Computed values

Task: estimate the DFT-PBEsol result for NbMoO5 (space group Pmma).
Answer: average volume per atom 12.3 Å3/atom

Q: What does HSE12 give for Nb4W (space group I4/m)?
A: The average volume per atom is 17.4 Å3/atom.

Q: What does r2SCAN+rVV10 give for Ba2(CN2)ICl (space group Cm)?
A: The average volume per atom is 28.5 Å3/atom.

Task: estimate the optPBE-vdW result for In2GaTe2Se (space group P-3m1) (+3% biaxial strain in the (11-20) plane).
Answer: average volume per atom 29.4 Å3/atom

Q: What does DFT-r2SCAN give for Ag2ZnIn (space group P4mm)?
A: The average volume per atom is 18.1 Å3/atom.

Task: estimate the r2SCAN+SOC result for Na2TlCl3 (space group Immm).
Answer: average volume per atom 26.2 Å3/atom

Task: estimate the DFT-r2SCAN result for Au7AgCuSn3 (space group Imm2).
Answer: average volume per atom 18.5 Å3/atom

Task: estimate the SevenNet-0 (machine-learned potential) result for BaNiSn (space group C2/m).
Answer: average volume per atom 28.3 Å3/atom